First-principles data

Pt₆PdHf in P4/mmm, #123 was studied in DFT-r2SCAN, where its distance to the convex hull equals 0.0 meV atom⁻¹, its cohesive energy of the solid equals 6.18 eV/atom, its D(EF) equals 0.85 per eV per atom, its bare Sommerfeld coefficient equals 16.08 mJ/(mol K²), its ρ_calc equals 19.32 g/cm3 and its DFT+SOC formation energy equals -0.595 eV/atom. Ti6Nb2Al in C2/m was studied in DFT-r2SCAN, where its distance to the convex hull equals 75 meV atom⁻¹, its cohesive energy of the solid equals 5.01 eV/atom, its D(EF) equals 0.99 per eV per atom, its bare Sommerfeld coefficient equals 20.97 mJ/(mol K²) and its ρ_calc equals 5.37 g/cm3. InIrNiSc in F4̄3m, #216 was studied in DFT-r2SCAN, where its distance to the convex hull equals 90 meV atom⁻¹, its cohesive energy of the solid equals 5.13 eV/atom, its D(EF) equals 0.57 per eV per atom, its bare Sommerfeld coefficient equals 5.32 mJ/(mol K²), its ρ_calc equals 10.65 g/cm3 and its DFT+SOC formation energy equals -0.571 eV/atom. Within DFT-r2SCAN, CuFeCrTe4 in P4122 is found to have a distance to the convex hull of 49 meV atom⁻¹, a cohesive energy of the solid of 3.23 eV/atom, a D(EF) of 0.43 per eV per atom, a bare Sommerfeld coefficient of 7.07 mJ/(mol K²), a ρ_calc of 6.58 g/cm3 and a DFT+SOC formation energy of -0.213 eV/atom. Within r2SCAN+rVV10, CuTlSbTe₃ in P2₁/m, #11 is found to have a distance to the convex hull of 28 meV atom⁻¹, a cohesive energy of the solid of 2.96 eV/atom, a D(EF) of 0.37 per eV per atom, a bare Sommerfeld coefficient of 5.28 mJ/(mol K²), a ρ_calc of 7.04 g/cm3 and a DFT+SOC formation energy of -0.137 eV/atom. GaFrGe in P6̄m2, #187 was studied in DFT-r2SCAN, where its distance to the convex hull equals 0.0 meV atom⁻¹, its D(EF) equals 0.016 per eV per atom, its bare Sommerfeld coefficient equals 0.12 mJ/(mol K²), its ρ_calc equals 6.04 g/cm3 and its DFT+SOC formation energy equals -0.205 eV/atom. Within DFT-r2SCAN, In₃Cu₈Mg in P3m1, #156 is found to have a distance to the convex hull of 7 meV atom⁻¹, a cohesive energy of the solid of 3.41 eV/atom, a D(EF) of 0.24 per eV per atom, a bare Sommerfeld coefficient of 6.8 mJ/(mol K²) and a ρ_calc of 8.43 g/cm3. Within DFT-r2SCAN, Nb12Sn3Ge in Pmmm is found to have a distance to the convex hull of 18 meV atom⁻¹, a cohesive energy of the solid of 5.93 eV/atom, a D(EF) of 1.37 per eV per atom, a bare Sommerfeld coefficient of 51.5 mJ/(mol K²), a ρ_calc of 8.78 g/cm3 and a DFT+SOC formation energy of -0.249 eV/atom. Ca3LaPd2 in Pmc21 was studied in DFT-r2SCAN, where its distance to the convex hull equals 58 meV atom⁻¹, its cohesive energy of the solid equals 3.57 eV/atom, its D(EF) equals 0.75 per eV per atom, its bare Sommerfeld coefficient equals 10.56 mJ/(mol K²) and its ρ_calc equals 4.70 g/cm3. Within DFT-r2SCAN, Ni₃BAs in C2/m, #12 is found to have a distance to the convex hull of 67 meV atom⁻¹, a cohesive energy of the solid of 4.83 eV/atom, a D(EF) of 0.36 per eV per atom, a bare Sommerfeld coefficient of 4.25 mJ/(mol K²) and a ρ_calc of 8.03 g/cm3. Within DFT-r2SCAN, Co4InSn6 in I-42m is found to have a distance to the convex hull of 95 meV atom⁻¹, a cohesive energy of the solid of 3.62 eV/atom, a D(EF) of 0.45 per eV per atom, a bare Sommerfeld coefficient of 11.7 mJ/(mol K²), a ρ_calc of 8.57 g/cm3 and a DFT+SOC formation energy of 0.095 eV/atom. Within DFT-r2SCAN, Mn₂₄Ti₅ in I4̄3m, #217 is found to have a distance to the convex hull of 32 meV atom⁻¹, a cohesive energy of the solid of 3.51 eV/atom, a D(EF) of 0.68 per eV per atom, a bare Sommerfeld coefficient of 46.4 mJ/(mol K²) and a ρ_calc of 6.27 g/cm3.